[r2SCAN + SOC] Ca2Pt3O8 (#166) (remark: The undoped crystal's own electrons and holes change the coefficient by 10 μV/K or more up to 10¹⁸ per cm³ at 900 K, and the second set's often at heavier doping and lower temperature too. Those values hang on the gap, and on giving electrons and holes the same relaxation time. r2SCAN usually makes a gap too narrow. HSE06 gives these bands a gap of 2.98 eV): thermopower S (undoped, T = 900 K) = -434 uV/K
[r2SCAN+U and HSE06] Cs2NaVF6 (#12): frequency of the most intense IR-active phonon = 470 1/cm, infrared intensity I_IR of the strongest IR-active phonon = 493 km/mol, total IR intensity = 2164 km/mol, maximum polar LO phonon wavenumber = 562 1/cm
[r2SCAN+rVV10 and r2SCAN] Ag2SnSiTe4 (#42): average high-frequency dielectric constant ε_∞ = 12.91
[r2SCAN meta-GGA] EuZnAsF (P4/nmm): root-mean-square displacement of Eu along one axis at 298 K = 0.097 Å, root-mean-square displacement of Zn along one axis at 298 K = 0.107 Å, root-mean-square displacement of As along one axis at 298 K = 0.094 Å, root-mean-square displacement of F along one axis at 298 K = 0.105 Å
[r2SCAN meta-GGA] Y2VGa6 (#164): ⟨μ_spin(V)⟩ including induced moments = 2.3 μ_B
[r2SCAN+U] Sr2YUO6 (#14): electron mass 8° off the ab-plane normal = 1.8 mₑ, effective mass of electrons along the crystallographic b axis = 2.3 mₑ, electron m* at 8° relative to the a axis = 2.6 mₑ
[r2SCAN meta-GGA] Fe2NiPt (#47): Fe 3d contribution to N(E_F) in states per eV per Fe atom = 0.71, Ni 3d contribution to N(E_F) in states per eV per Ni atom = 0.39, Pt 5d contribution to N(E_F) in states per eV per Pt atom = 0.19
[r2SCAN+rVV10] SrHgI2 (#166): mean atoms-in-molecules (AIM) basin volume for Sr = 20.3 Å3, mean atoms-in-molecules (AIM) basin volume for Hg = 49.4 Å3, mean atoms-in-molecules (AIM) basin volume for I = 53.7 Å3
[r2SCAN meta-GGA] CoNi7Si8 (#2): elastic modulus c44 = 138 GPa, elastic modulus c55 = 134 GPa, elastic modulus c66 = 97.1 GPa, elastic modulus c14 = 0.1 GPa, elastic modulus c15 = -0.3 GPa, elastic modulus c16 = 16.8 GPa
[r2SCAN meta-GGA] NdCoGe3 (I4mm): incompressibility = 106 GPa
[r2SCAN+rVV10] C12H25Cl3CuN4 (#146): effective mass of holes in the c direction = 1.6 mₑ
[HSE06 hybrid DFT] ZnSe, Zn monovacancy complexed with a Cl-for-Se substitution (remark: shallow levels aren't counted): most negative thermodynamically stable charge state = -1 e
[r2SCAN meta-GGA] YRhGe2 (Immm): incompressibility = 122 GPa
[HSE06 + SOC] Li5Pt2H9 (#140): thermopower S (undoped, T = 600 K) = -364 uV/K, thermopower S (undoped, T = 900 K) = -268 uV/K
[r2SCAN meta-GGA] Nb6Mo5Fe (#71): mean atoms-in-molecules (AIM) basin volume for Nb = 15.1 Å3, mean atoms-in-molecules (AIM) basin volume for Mo = 18.2 Å3, mean atoms-in-molecules (AIM) basin volume for Fe = 15.2 Å3
[r2SCAN with HSE06 band edges] CaY2S4 (#62), Zr-for-Y substitution, crystallographic site 4c, frac. coords. [0.35, 0.25, 0.3] (remark: further charges may be stable): zero-phonon transition energy for hole capture by the q = 0 defect = 2.10 eV, reorganisation energy λ for hole capture by a centre of charge 0 = 0.39 eV, average phonon energy for hole capture in charge state 0 = 35 meV, lower limit of the Huang-Rhys parameter for hole capture at q = 0 = 11.1, classical barrier ΔE_b for non-radiative hole capture in the 0 charge state = 1.90 eV, emission peak energy for radiative hole capture in charge state 0 = 1.71 eV
[r2SCAN+rVV10] germanium-tellurium-selenium glass (21 at.% Ge, 50 at.% Te and 29 at.% Se) (remark: a learned potential made the glass): ε_static = 20.5
[r2SCAN meta-GGA] FeRhIrGa (#216): interband ε_2 at 3 eV = 20, interband ε_2 at 5 eV = 7.1
[r2SCAN and r2SCAN+rVV10] MgIn2Te4 (I-4): largest electro-optic tensor element r_ij = 6.59 pm/V, largest product of the cubed refractive index and the Pockels coefficient = 136 pm/V, largest n³r divided by the dielectric constant along the field = 13.2 pm/V
[r2SCAN meta-GGA] In3Ga2Sn3 (#71): In 5s electron count per atom (filled states) = 1.4, mean energy of the filled indium 5s states measured from the Fermi level = -4.39 eV, In 5p electron count per atom (filled states) = 1.6, mean energy of the filled indium 5p states measured from the Fermi level = -4.14 eV, Ga 4s electron count per atom (filled states) = 1.4, mean energy of the filled gallium 4s states measured from the Fermi level = -5.11 eV
[r2SCAN meta-GGA] Sc4C2Bi (#166): interband ε_2 at 3 eV = 9.5, interband ε_2 at 5 eV = 7.2
[r2SCAN+rVV10 with HSE06 band edges] Fm-3m K2Se (111) with a Fm-3m KBr (100) overlayer: valence band offset E_v(KBr) − E_v(K2Se) = -1.93 eV, conduction band offset E_c(KBr) − E_c(K2Se) = 0.621 eV
[r2SCAN meta-GGA] Cu3SbSe4 (#215): mean on-site force constant Φ_ii of Cu = 69 N/m, mean on-site force constant Φ_ii of Sb = 144 N/m, mean on-site force constant Φ_ii of Se = 112 N/m
[EV93] CoAs2O6 (10-11) surface (#162), thickness t = 6.1 Å (remark: not the ground state): E_vac − E_CBM = 4.9 eV
[r2SCAN+rVV10] Bi2Nb3Te5 (#1): formation energy = -0.3 eV atom⁻¹
[r2SCAN+rVV10] Cs2PaUSe4 (#10): Fermi-level density of states g(E_F) in the presence of SOC = 0.42 per eV per atom
[r2SCAN meta-GGA] Na2ZnCl4 (Pnma): average Bader charge of Na = 0.89 e, average Bader charge of Zn = 1.17 e, average Bader charge of Cl = -0.74 e
[r2SCAN meta-GGA] MgPd5Si (P4/mmm): mean atoms-in-molecules (AIM) basin volume for Mg = 5.5 Å3, mean atoms-in-molecules (AIM) basin volume for Pd = 18.3 Å3, mean atoms-in-molecules (AIM) basin volume for Si = 9.7 Å3
[r2SCAN+rVV10] La4CuTe3 (#13): site-resolved magnetic moment (Cu) = 0.05 μ_B
[r2SCAN meta-GGA] La4C5Cl2 (#12): La 5d contribution to N(E_F) in states per eV per La atom = 0.56, La 4f contribution to N(E_F) in states per eV per La atom = 0.12, C 2p contribution to N(E_F) in states per eV per C atom = 0.22, Cl 3p contribution to N(E_F) in states per eV per Cl atom = 0.024
[r2SCAN+rVV10] C6H7AuN4 (#2): ΔE_hull = 246 meV atom⁻¹, atomisation energy per atom = 4.71 eV atom⁻¹, D_calc = 2.80 g/cm³, formation energy with SOC = 0.045 eV atom⁻¹
[PET-OMat-S (machine-learned potential)] MoRhNi (#194), constrained to the TaRhNi lattice: min. optical phonon freq. at Γ (imag. as negative) = -62.43 1/cm